When Ta$_{3}$GeB$_{2}$ (P6$_{3}$/mmc) is calculated with r2SCAN, the tantalum 5d occupation number per atom is 3.9, the E$_{F}$-referenced center of mass of the occupied Ta 5d partial DOS is -3.27 eV, the germanium 4s occupation number per atom is 1.4, the E$_{F}$-referenced center of mass of the occupied Ge 4s partial DOS is -9.09 eV, the germanium 4p occupation number per atom is 2.8 and the E$_{F}$-referenced center of mass of the occupied Ge 4p partial DOS is -3.40 eV.
We ran r2SCAN on Ti$_{2}$TaZn (P4/mmm) and found that its titanium 3d occupation number per atom is 3.0, its E$_{F}$-referenced center of mass of the occupied Ti 3d partial DOS is -1.36 eV, its tantalum 5d occupation number per atom is 4.1, its E$_{F}$-referenced center of mass of the occupied Ta 5d partial DOS is -1.77 eV, its zinc 3d occupation number per atom is 9.9 and its E$_{F}$-referenced center of mass of the occupied Zn 3d partial DOS is -7.27 eV.
We ran r2SCAN on V$_{4}$ZnGaC$_{2}$ (P$\bar{6}$m2) and found that its gallium 4p occupation number per atom is 2.3, its E$_{F}$-referenced center of mass of the occupied Ga 4p partial DOS is -3.58 eV, its carbon 2p occupation number per atom is 3.3 and its E$_{F}$-referenced center of mass of the occupied C 2p partial DOS is -4.67 eV.
When LaNiZnSn$_{2}$ (P4/nmm) is calculated with r2SCAN, the lanthanum 5d occupation number per atom is 2.3, the E$_{F}$-referenced center of mass of the occupied La 5d partial DOS is -2.50 eV, the lanthanum 4f occupation number per atom is 0.2, the E$_{F}$-referenced center of mass of the occupied La 4f partial DOS is -1.53 eV, the nickel 3d occupation number per atom is 8.9 and the E$_{F}$-referenced center of mass of the occupied Ni 3d partial DOS is -1.91 eV.
We ran r2SCAN+rVV10 on RbGeBr$_{2}$F (P2$_{1}$/m) and found that its bromine 4p occupation number per atom is 5.5, its mean energy of the filled bromine 4p states measured from the valence band edge is -1.64 eV, its fluorine 2p occupation number per atom is 5.6 and its mean energy of the filled fluorine 2p states measured from the valence band edge is -4.08 eV.
When Sr3Ag9Ga2 (Immm) is calculated with r2SCAN, the silver 4d occupation number per atom is 9.9, the E$_{F}$-referenced center of mass of the occupied Ag 4d partial DOS is -4.92 eV, the gallium 4s occupation number per atom is 1.6, the E$_{F}$-referenced center of mass of the occupied Ga 4s partial DOS is -6.09 eV, the gallium 4p occupation number per atom is 2.7 and the E$_{F}$-referenced center of mass of the occupied Ga 4p partial DOS is -2.53 eV.
When Ti$_{4}$IrGa (C2/m) is calculated with r2SCAN, the gallium 4p occupation number per atom is 2.7 and the E$_{F}$-referenced center of mass of the occupied Ga 4p partial DOS is -2.91 eV.
We ran r2SCAN on SrMgPd$_{2}$Ge$_{2}$ (P$\bar{3}$m1) and found that its palladium 4d occupation number per atom is 9.4, its E$_{F}$-referenced center of mass of the occupied Pd 4d partial DOS is -3.59 eV, its germanium 4s occupation number per atom is 1.6, its E$_{F}$-referenced center of mass of the occupied Ge 4s partial DOS is -8.71 eV, its germanium 4p occupation number per atom is 3.4 and its E$_{F}$-referenced center of mass of the occupied Ge 4p partial DOS is -2.86 eV.
We ran r2SCAN on Ba$_{2}$Pt$_{2}$Sn (Immm) and found that its barium 5p occupation number per atom is 6.0, its E$_{F}$-referenced center of mass of the occupied Ba 5p partial DOS is -13.73 eV, its platinum 5d occupation number per atom is 9.3, its E$_{F}$-referenced center of mass of the occupied Pt 5d partial DOS is -2.82 eV, its tin 5s occupation number per atom is 1.6 and its E$_{F}$-referenced center of mass of the occupied Sn 5s partial DOS is -7.30 eV.
When Sc$_{4}$NIBr$_{4}$ (C2/m) is calculated with r2SCAN+rVV10, the scandium 3d occupation number per atom is 1.8, the E$_{F}$-referenced center of mass of the occupied Sc 3d partial DOS is -2.82 eV, the nitrogen 2p occupation number per atom is 4.2, the E$_{F}$-referenced center of mass of the occupied N 2p partial DOS is -4.77 eV, the iodine 5p occupation number per atom is 5.4 and the E$_{F}$-referenced center of mass of the occupied I 5p partial DOS is -4.44 eV.
When La$_{5}$Ni$_{2}$Ge$_{5}$ (C2/m) is calculated with r2SCAN, the germanium 4s occupation number per atom is 1.4, the E$_{F}$-referenced center of mass of the occupied Ge 4s partial DOS is -8.10 eV, the germanium 4p occupation number per atom is 3.0 and the E$_{F}$-referenced center of mass of the occupied Ge 4p partial DOS is -1.98 eV.
When Y$_{4}$Ni$_{4}$In (C2/m) is calculated with r2SCAN, the yttrium 4d occupation number per atom is 2.1, the E$_{F}$-referenced center of mass of the occupied Y 4d partial DOS is -2.01 eV, the nickel 3d occupation number per atom is 8.9, the E$_{F}$-referenced center of mass of the occupied Ni 3d partial DOS is -1.89 eV, the indium 5s occupation number per atom is 1.2 and the E$_{F}$-referenced center of mass of the occupied In 5s partial DOS is -6.17 eV.
We ran r2SCAN+rVV10 on GdYZr2Sb2 (I4mm) and found that its zirconium 4d occupation number per atom is 3.2, its E$_{F}$-referenced center of mass of the occupied Zr 4d partial DOS is -1.52 eV, its antimony 5s occupation number per atom is 1.4, its E$_{F}$-referenced center of mass of the occupied Sb 5s partial DOS is -10.06 eV, its antimony 5p occupation number per atom is 3.7 and its E$_{F}$-referenced center of mass of the occupied Sb 5p partial DOS is -3.37 eV.
When LaPt$_{2}$Zn$_{4}$ (P4$_{2}$/mnm) is calculated with r2SCAN, the lanthanum 5d occupation number per atom is 2.4, the E$_{F}$-referenced center of mass of the occupied La 5d partial DOS is -3.21 eV, the lanthanum 4f occupation number per atom is 0.2, the E$_{F}$-referenced center of mass of the occupied La 4f partial DOS is -2.35 eV, the platinum 5d occupation number per atom is 9.2 and the E$_{F}$-referenced center of mass of the occupied Pt 5d partial DOS is -3.53 eV.
We ran r2SCAN on La$_{3}$MgIn$_{3}$ (C2/m) and found that its indium 5p occupation number per atom is 2.5 and its E$_{F}$-referenced center of mass of the occupied In 5p partial DOS is -1.32 eV.
When La$_{3}$Fe$_{2}$Ga$_{3}$ (C2/m) is calculated with r2SCAN, the lanthanum 5d occupation number per atom is 2.2, the E$_{F}$-referenced center of mass of the occupied La 5d partial DOS is -2.02 eV, the lanthanum 4f occupation number per atom is 0.2, the E$_{F}$-referenced center of mass of the occupied La 4f partial DOS is -1.24 eV, the iron 3d occupation number per atom is 6.8 and the E$_{F}$-referenced center of mass of the occupied Fe 3d partial DOS is -2.28 eV.
When BaFe$_{2}$Ga$_{3}$ (Cmcm) is calculated with r2SCAN, the gallium 4p occupation number per atom is 2.6 and the E$_{F}$-referenced center of mass of the occupied Ga 4p partial DOS is -3.11 eV.
When Sr$_{2}$P$_{2}$TeO$_{9}$ (P$\bar{1}$) is calculated with r2SCAN, the oxygen 2p occupation number per atom is 5.1 and the mean energy of the filled oxygen 2p states measured from the valence band edge is -2.71 eV.
We ran r2SCAN on GeS (germanium monosulfide) (Fddd) and found that its germanium 4s occupation number per atom is 1.9, its mean energy of the filled germanium 4s states measured from the valence band edge is -6.94 eV, its germanium 4p occupation number per atom is 1.8, its sulfur 3p occupation number per atom is 4.5 and its mean energy of the filled sulfur 3p states measured from the valence band edge is -3.62 eV.
When Mn$_{4}$Nb$_{2}$O$_{9}$ (P$\bar{3}$c1) is calculated with r2SCAN+U, the manganese 3d occupation number per atom is 5.2, the mean energy of the filled manganese 3d states measured from the valence band edge is -2.42 eV, the niobium 4d occupation number per atom is 2.6, the mean energy of the filled niobium 4d states measured from the valence band edge is -4.95 eV, the oxygen 2p occupation number per atom is 5.0 and the mean energy of the filled oxygen 2p states measured from the valence band edge is -3.76 eV.
When ZrRh$_{2}$Ir (P4/mmm) is calculated with r2SCAN, the zirconium 4d occupation number per atom is 3.0, the E$_{F}$-referenced center of mass of the occupied Zr 4d partial DOS is -2.98 eV, the rhodium 4d occupation number per atom is 8.2, the E$_{F}$-referenced center of mass of the occupied Rh 4d partial DOS is -2.68 eV, the iridium 5d occupation number per atom is 7.9 and the E$_{F}$-referenced center of mass of the occupied Ir 5d partial DOS is -2.85 eV.
When Ce$_{2}$CuMnS$_{5}$ (Cmc2$_{1}$) is calculated with r2SCAN, the cerium 5d occupation number per atom is 1.9, the cerium 4f occupation number per atom is 1.1, the E$_{F}$-referenced center of mass of the occupied Ce 4f partial DOS is -0.54 eV, the copper 3d occupation number per atom is 9.6, the E$_{F}$-referenced center of mass of the occupied Cu 3d partial DOS is -2.26 eV and the manganese 3d occupation number per atom is 5.3.
We ran r2SCAN on SrGaIrO$_{5}$ (C2/c) and found that its gallium 4s occupation number per atom is 0.5, its mean energy of the filled gallium 4s states measured from the valence band edge is -6.94 eV, its gallium 4p occupation number per atom is 0.8, its mean energy of the filled gallium 4p states measured from the valence band edge is -4.72 eV, its iridium 5d occupation number per atom is 6.3 and its mean energy of the filled iridium 5d states measured from the valence band edge is -4.30 eV.
When TlLuGeSe$_{3}$ (P2$_{1}$/m) is calculated with r2SCAN+rVV10, the thallium 6s occupation number per atom is 1.9, the mean energy of the filled thallium 6s states measured from the valence band edge is -4.89 eV, the thallium 6p occupation number per atom is 0.9, the lutetium 5d occupation number per atom is 1.9, the lutetium 4f occupation number per atom is 14 and the mean energy of the filled lutetium 4f states measured from the valence band edge is -4.80 eV.
When Pd2ZnBi (P4/mmm) is calculated with r2SCAN, the palladium 4d occupation number per atom is 9.5, the E$_{F}$-referenced center of mass of the occupied Pd 4d partial DOS is -2.89 eV, the zinc 3d occupation number per atom is 10, the E$_{F}$-referenced center of mass of the occupied Zn 3d partial DOS is -7.29 eV, the bismuth 6s occupation number per atom is 1.9 and the E$_{F}$-referenced center of mass of the occupied Bi 6s partial DOS is -10.86 eV.
When ScTi$_{2}$Pd$_{3}$ (Cmmm) is calculated with r2SCAN, the scandium 3d occupation number per atom is 1.7, the E$_{F}$-referenced center of mass of the occupied Sc 3d partial DOS is -2.25 eV, the titanium 3d occupation number per atom is 2.8, the E$_{F}$-referenced center of mass of the occupied Ti 3d partial DOS is -1.96 eV, the palladium 4d occupation number per atom is 9.2 and the E$_{F}$-referenced center of mass of the occupied Pd 4d partial DOS is -3.83 eV.
When YbFeNiGe2 (I-4m2) is calculated with r2SCAN, the nickel 3d occupation number per atom is 8.9, the E$_{F}$-referenced center of mass of the occupied Ni 3d partial DOS is -1.98 eV, the germanium 4s occupation number per atom is 1.3, the E$_{F}$-referenced center of mass of the occupied Ge 4s partial DOS is -9.27 eV, the germanium 4p occupation number per atom is 3.1 and the E$_{F}$-referenced center of mass of the occupied Ge 4p partial DOS is -3.36 eV.
We ran r2SCAN+rVV10 on TlMnNbTe3 (P21/m) and found that its thallium 6s occupation number per atom is 1.9, its E$_{F}$-referenced center of mass of the occupied Tl 6s partial DOS is -5.57 eV, its thallium 6p occupation number per atom is 1.1, its manganese 3d occupation number per atom is 5.6, its E$_{F}$-referenced center of mass of the occupied Mn 3d partial DOS is -3.15 eV and its niobium 4d occupation number per atom is 4.3.
When Nb$_{2}$IrB$_{2}$ (Immm) is calculated with r2SCAN, the niobium 4d occupation number per atom is 4.1, the E$_{F}$-referenced center of mass of the occupied Nb 4d partial DOS is -3.00 eV, the iridium 5d occupation number per atom is 7.7, the E$_{F}$-referenced center of mass of the occupied Ir 5d partial DOS is -4.04 eV, the boron 2p occupation number per atom is 2.5 and the E$_{F}$-referenced center of mass of the occupied B 2p partial DOS is -4.35 eV.
We ran r2SCAN on Ra2SrSc2O6 (I4/mmm) and found that its scandium 3d occupation number per atom is 1.3, its mean energy of the filled scandium 3d states measured from the valence band edge is -2.18 eV, its oxygen 2p occupation number per atom is 5.2 and its mean energy of the filled oxygen 2p states measured from the valence band edge is -1.71 eV.
When KMnCmWO$_{6}$ (P2$_{1}$) is calculated with r2SCAN+U, the Cm 5f PDOS per atom integrated over occupied states is 7.1, the center of gravity of occupied Cm 5f states relative to the valence band edge E$_{v}$ is -1.52 eV, the tungsten 5d occupation number per atom is 3.0, the mean energy of the filled tungsten 5d states measured from the valence band edge is -5.35 eV, the oxygen 2p occupation number per atom is 5.0 and the mean energy of the filled oxygen 2p states measured from the valence band edge is -3.45 eV.
When Ag$_{3}$NpF$_{8}$ (I4/mmm) is calculated with r2SCAN+U, the silver 4d occupation number per atom is 9.8, the E$_{F}$-referenced center of mass of the occupied Ag 4d partial DOS is -1.01 eV, the neptunium 6d occupation number per atom is 1.2, the E$_{F}$-referenced center of mass of the occupied Np 6d partial DOS is -4.91 eV, the neptunium 5f occupation number per atom is 3.5 and the E$_{F}$-referenced center of mass of the occupied Np 5f partial DOS is -1.24 eV.